Simulation summary

monoclinic Ca2Mn3O8 (space group No. 12)
functional: r2SCAN+U
mean linear thermal expansion at 300 K: 6.6 ppm/K
mean linear thermal expansion from 300 to 1000 K: 8.3 ppm/K
fully quasi harmonic thermal expansion at 300 K: 6.8 ppm/K
mean Gruneisen parameter at 300 K: 1.05
thermal pressure at 300 K: 2.7 MPa/K
zero point swelling: 0.82 % of volume

cubic niobium metal (space group No. 229)
functional: r2SCAN meta-GGA
mean linear thermal expansion at 300 K: 8.1 ppm/K
mean linear thermal expansion from 300 to 1000 K: 8.6 ppm/K
fully quasi harmonic thermal expansion at 300 K: 8.4 ppm/K
electrons part of thermal expansion: 0.2 ppm/K
mean Gruneisen parameter at 300 K: 1.83
thermal pressure at 300 K: 4.2 MPa/K
lab value: linear thermal expansion coefficient = 7.4 10⁻⁶/K (293 to 473 K), Grüneisen parameter = 1.68

chalcopyrite magnesium germanium arsenide
functional: r2SCAN meta-GGA
mean linear thermal expansion at 300 K: 5.6 ppm/K
mean linear thermal expansion from 300 to 1000 K: 6.2 ppm/K
fully quasi harmonic thermal expansion at 300 K: 5.7 ppm/K
mean Gruneisen parameter at 300 K: 0.63
thermal pressure at 300 K: 0.97 MPa/K
zero point swelling: 0.42 % of volume

MAB phase manganese aluminum boride
functional: r2SCAN meta-GGA
mean linear thermal expansion at 300 K: 12.2 ppm/K
fully quasi harmonic thermal expansion at 300 K: 12.9 ppm/K
electrons part of thermal expansion: -0.1 ppm/K
mean Gruneisen parameter at 300 K: 1.42
thermal pressure at 300 K: 4.6 MPa/K
zero point swelling: 1.11 % of volume

η-MgZn2 (space group P63/mmc)
functional: r2SCAN meta-GGA
mean linear thermal expansion at 300 K: 21.0 ppm/K
fully quasi harmonic thermal expansion at 300 K: 24.0 ppm/K
electrons part of thermal expansion: 0.1 ppm/K
mean Gruneisen parameter at 300 K: 1.87
thermal pressure at 300 K: 4.6 MPa/K
zero point swelling: 0.74 % of volume

CoNiSi4 (space group P4/mmm)
functional: r2SCAN meta-GGA
mean linear thermal expansion at 300 K: 8.3 ppm/K
mean linear thermal expansion from 300 to 1000 K: 9.5 ppm/K
fully quasi harmonic thermal expansion at 300 K: 8.7 ppm/K
mean Gruneisen parameter at 300 K: 1.67
thermal pressure at 300 K: 4.6 MPa/K
zero point swelling: 0.65 % of volume

rock-salt magnesium selenide
functional: r2SCAN meta-GGA
mean linear thermal expansion at 300 K: 17.4 ppm/K
mean linear thermal expansion from 300 to 1000 K: 18.1 ppm/K
fully quasi harmonic thermal expansion at 300 K: 19.2 ppm/K
mean Gruneisen parameter at 300 K: 1.78
thermal pressure at 300 K: 3.4 MPa/K
zero point swelling: 0.69 % of volume